Calculated properties

compound & symmetry & functional & energy above hull [meV/atom] & cohesive energy [eV/atom] & states at Fermi level [per eV per atom] & unenhanced Sommerfeld coefficient [mJ/(mol K²)] & density [g/cm³] & formation energy with spin-orbit coupling [eV/atom] \\
\hline
Ac$_{4}$Cu$_{3}$GaO$_{12}$ & Im$\bar{3}$m, #229 & r²SCAN & 20 & 5.56 & 0.09 & 4.2 & 9.34 & -2.423 \\
WCr$_{22}$C$_{6}$ & Fm$\bar{3}$m, #225 & r²SCAN & 137 & 4.37 & 0.59 & 40.6 & 7.54 & 0.123 \\